1. Pr2Zn2Al4SiGe [Amm2, no. 38]: PET-OMat-S (machine-learned potential) volume of the conventional unit cell 389.7 Å³, number of formula units Z 2, volume per atom 19.48 Å³
2. GeCO4 [P4/nbm, no. 125]: PBE volume of the conventional unit cell 95.38 Å³, number of formula units Z 2
3. HoCCl6 [P-1, no. 2]: r2SCAN+rVV10 volume of the conventional unit cell (32 atoms) 764.5 Å³
4. PbGeSi4N8 [Pm]: PBEsol volume of the conventional unit cell 165.5 Å³, number of formula units Z 1, volume per atom 11.82 Å³